Calculated properties

* UCo4Sn [F-43m]: HSE calculated bandgap 0.00 eV
* rhombohedral MgZrO₃ (magnesium zirconate) [R3c, No. 161]: evGW0 calculated bandgap 7.55 eV
* NaInSnF6 [P312]: HSE calculated bandgap 3.76 eV
* inverse Heusler Mn₂CoSi: HSE calculated bandgap 0.00 eV
* hexagonal BiSeBr (bismuth selenobromide) [P6₃mc, No. 186], +2.25% (0001) biaxial strain, out-of-plane dimension fixed: RS-DDH+SOC calculated bandgap 1.25 eV [expt.: unstrained BiSeBr (Pnma): optical gap 1.54 eV (light polarised E perpendicular to c)]
* trigonal GeIn₄STe₆ [P3̄m1, No. 164], (0001) plane strained biaxially by -3%: HSE calculated bandgap 0.00 eV
* AgPb5Br12 [C2/m]: HSE calculated bandgap 1.02 eV
* triclinic Cu₆OF₁₁ [P1, No. 1]: HSE calculated bandgap 1.68 eV
* trigonal YGa₂Si₂ [P3̄m1, No. 164]: HSE calculated bandgap 0.00 eV
* Fe3(AsO4)2(O2)4 [P1]: HSE calculated bandgap 3.27 eV
* WPt [Pmma]: sX-LDA calculated bandgap 0.00 eV
* monoclinic AgNpO₄ [P2₁/c, No. 14]: HSE calculated bandgap 1.98 eV
* orthorhombic EuHfS₃ [Pnma, No. 62]: HSE calculated bandgap 1.22 eV
* rhombohedral ScBr₃ (scandium tribromide) [R3̄, No. 148]: r2SCAN+rVV10 calculated bandgap 3.27 eV [expt.: optical gap 3.5 eV (p to d band edge, approximate, optical absorption)]
* orthorhombic SrGaO(BO₃) [Pccn, No. 56]: HSE calculated bandgap 5.73 eV
* monoclinic CuFeSe₄ [P2₁/c, No. 14]: HSE calculated bandgap 0.00 eV